C9H9N3O5 (space group P21) | r2SCAN+rVV10 | electron effective mass me* along the b direction: 7.7 m_e | electron m* at 17° relative to [101]: 19 m_e | electron m* at 13° relative to [10−1]: 46 m_e
Ti2YLaO6 (space group Pmc21) | r2SCAN+U | volume: 12.2 Å³/atom
Ga5IrMg (space group P4/mmm) | DFT-r2SCAN | Ga–Ga nearest-neighbor distance: 2.57 Å | nearest-neighbour bond length d(Ir–Ga): 2.60 Å | nearest-neighbour bond length d(Mg–Ga): 2.78 Å
GeS2O8 (space group C2/c), electrons as charge carriers | HSE06 + spin-orbit coupling | 900 K Seebeck coefficient when doped to 1e+18 carriers per cubic centimeter: -671 μV/K | 900 K Seebeck coefficient when doped to 1e+19 carriers per cubic centimeter: -473 μV/K | 900 K Seebeck coefficient when doped to 1e+20 carriers per cubic centimeter: -280 μV/K | 900 K Seebeck coefficient when doped to 1e+21 carriers per cubic centimeter: -119 μV/K
Na2Er2O7B2 (space group P21/c), at 300 K | DFT-r2SCAN | median MFP of heat-carrying phonons: 17 nm | median group velocity vg of the heat carriers: 2.6 km s⁻¹ | median phonon lifetime (heat-carrying modes): 5.9 ps
tetragonal rutile VO2 | PET-OMat-S (machine-learned potential) (remark: doubtful: it relaxed to a cell whose proportions differ from the given one's by over 8%) | wavenumber of the lowest-lying optical phonon at the Brillouin zone centre (negative if imaginary): 171.2 cm⁻¹
Mo2TiWS8 (space group Imm2) | TASK | DOS near EF (about ±0.4 eV): 0.222 states/eV per atom
Pd5BiSe (space group P4/mmm), neutral Pd-on-Bi antisite, 28-atom cell | TM (remark: doubtful: the average over energy may be far from the value at the Fermi level itself, and can even change the other way) | DOS near EF (about ±0.4 eV): 0.685 states/eV per atom
Mg4SnSe5 (space group Immm) | DFT-HSE06 | E_f: -1.15 eV per atom
DyRbS2 (space group R-3m), S_i center, in the growth that favours it most | r2SCAN+rVV10 with HSE06 band edges (remark: further charges may be stable) | defect formation energy at mid-gap: 1.53 eV
ZnCoON (space group P4/nmm) | DFT-r2SCAN | maximum sphere-projected spin moment: 2.60 μB
Ru2CdBa3O9 (space group P63/mmc) | DFT-r2SCAN | 2p orbital population per O atom (occupied states): 5.1 | occupied O 2p band center relative to the valence band maximum: -2.70 eV
KAgThS3 (space group Cmcm) | r2SCAN+rVV10 | ΔE_hull: 0.0 meV atom⁻¹ | cohesive energy: 4.90 eV per atom | theoretical density: 5.14 g/cc | formation energy with SOC: -1.617 eV per atom
C2H8N4O4S2 (space group P-1) | r2SCAN+rVV10 shifted to the HSE06 gap | direct absorption edge (α = 1 μm⁻¹): 4.26 eV | theoretical absorption onset energy minus bandgap: 0.24 eV | direct absorption edge (α = 10 μm⁻¹): 4.62 eV | α at 589 nm (direct transitions only): 0.00 per μm | photovoltaic efficiency limit of a 0.5 μm film from direct optical transitions: 0.0 %
Ti2P (space group P-62m) | DFT-r2SCAN | modulus of elasticity in shear: 94.3 GPa | Young's modulus E: 238 GPa | Poisson coefficient: 0.26 | theoretical density: 4.77 g/cc | bulk modulus −V(∂P/∂V): 166 GPa | universal anisotropy: 0.05 [observed: Ti2P (phase not stated): density = 4.67 g/cm³ (X-ray)]
CaMn4Al8 (space group I4/mmm) | DFT-r2SCAN | rms displacement of Ca along c at 298 K: 0.089 Å | square root of the mean-square displacement (MSD) of Ca along an axis normal to c at 298 K: 0.080 Å | rms displacement of Mn along c at 298 K: 0.068 Å | square root of the mean-square displacement (MSD) of Mn along an axis normal to c at 298 K: 0.072 Å | rms displacement of Al along c at 298 K: 0.088 Å | square root of the mean-square displacement (MSD) of Al along an axis normal to c at 298 K: 0.080 Å
AlLa3S6 (space group Cmc21), valence-band holes | HSE06 + spin-orbit coupling | 600 K Seebeck coefficient when doped to 1e+18 carriers per cubic centimeter: 651 μV/K | 600 K Seebeck coefficient when doped to 1e+19 carriers per cubic centimeter: 453 μV/K | 600 K Seebeck coefficient when doped to 1e+20 carriers per cubic centimeter: 257 μV/K | 600 K Seebeck coefficient when doped to 1e+21 carriers per cubic centimeter: 81 μV/K
RhNaTe2 (space group P-3m1) | PET-MAD-S 1.6 (machine-learned potential) | shear modulus (VRH average): 22.20 GPa | VRH Young's modulus: 57.49 GPa | single-crystal elastic constant C11: 97.72 GPa | single-crystal elastic constant C12: 39.25 GPa | single-crystal elastic constant C13: 31.06 GPa | single-crystal elastic constant C33: 50.15 GPa
ZnMg3S4 (space group P-43m) | DFT-r2SCAN | εs: 6.8
Rb3WF7 (space group P4/mbm) | r2SCAN+U | c-axis hole effective mass: 6.0 m_e
OsCsCl6 (space group R-3m) | r2SCAN+rVV10 shifted to the HSE06 gap | n(0): 2.10 | high-frequency dielectric constant ε∞: 4.43 | 589 nm refractive index: 2.46 | zero-frequency electronic birefringence Δn(0): 0.016 | birefringence (λ = 589 nm): 0.092 | direct absorption edge (α = 1 μm⁻¹): 2.29 eV
Be10O7N2 (space group R3m), temperature: 300, grain: 20 | DFT-r2SCAN | maximum directional lattice thermal conductivity at room temperature from the Boltzmann transport equation with r2SCAN: 140.99 W/(m·K) | isotopically pure average lattice thermal conductivity at room temperature (r2SCAN, BTE): 114.50 W/(m·K) | τ_4ph⁻¹/τ_tot⁻¹ for heat-carrying modes (r2SCAN-BTE, T = 300 K): 3.9 % | cutoff MFP giving half of the total lattice thermal conductivity at room temperature by the BTE with the r2SCAN meta-GGA: 52.7 nm | κph,a (300 K, r2SCAN BTE): 140.99 W/(m·K) | κph(300 K) parallel to b from the Peierls–Boltzmann equation at the r²SCAN level: 140.99 W/(m·K)
In3La9O2 (space group P-3m1), v_O (q = 0) center, 28-atom cell | DFT-r2SCAN | DOS near EF (about ±0.4 eV): 0.980 states/eV per atom
KZr2F8 (space group C2/m) | DFT-HSE06 | maximum absolute site-projected moment within Zr spheres: 0.24 μB